{"compound": "Sr15Ni16VO48", "space_group": "P1", "method": "r²SCAN+U", "remark": "the magnetic order is undecided", "largest atomic moment [μB]": 0.91, "magnetisation [T]": 0.04, "lead of parallel spins over the best other order [meV per magnetic atom]": 0.0}